Formula; Symmetry; Case; Functional; Remark; Formation energy with Fermi level in mid gap [eV]
Br3 C1 Li1 N2 Sr2; #227; V_{N}, Δμ at the growth limit of lowest defect ΔH_f; r2SCAN with HSE06 band edges; -; -0.10
Ga2 Ge1 Se1; #122; Ge_{Ga}, Δμ at the growth limit of lowest defect ΔH_f; r2SCAN with HSE06 band edges; -; 0.91
O20 Sn9 Ti1; #12; Pm_{Sn}, 4i site at (0.2, 0, 0.2), under the growth conditions most favorable for the defect; r2SCAN with HSE06 band edges; further charges may be stable; 2.37
Bi1 In1 S2 Te1; #11; H_{i}, Δμ at the growth limit of lowest defect ΔH_f; r2SCAN+rVV10 with HSE06 band edges; -; 0.93
zinc-blende GaAs; -; As_{i}, Δμ at the growth limit of lowest defect ΔH_f; r2SCAN with HSE06 band edges; -; 3.82
Cd1 Hg3 S4; #31; S_{Hg}, 4b position, fractional coordinates 0.25, 0.33, 0.5, optimal growth conditions for forming the defect; r2SCAN+rVV10 with HSE06 band edges; further charges may be stable; 1.44
Bi2 Se3; #12; F_{Se}, 4i site at (0.43, 0, 0.14), under the growth conditions most favorable for the defect; r2SCAN+rVV10 with HSE06 band edges; -; 0.41
zircon-type ErPO4; -; F_{O}, Δμ at the growth limit of lowest defect ΔH_f; r2SCAN with HSE06 band edges; -; 1.63
Cd1 S1 Te4 Zn4; #44; Cd_{Zn}, 4d position, fractional coordinates 0, 0.2, 0.05, optimal growth conditions for forming this defect; r2SCAN+rVV10 with HSE06 band edges; -; 0.13
La4SiO8; Pnma; Nd on La's site, site 4c at 0.01 0.25 0.01, in the growth that favours it most; r2SCAN with HSE06 band edges; further charges may be stable; 0.00
Cd1 S4 Zn3; #215; V_{S}, Δμ at the growth limit of lowest defect ΔH_f; r2SCAN with HSE06 band edges; further charges may be stable; 1.86
As4 Mg1 Sn2 Zn1; #82; H_{i}, Δμ at the growth limit of lowest defect ΔH_f; r2SCAN+rVV10 with HSE06 band edges; further charges may be stable; 1.37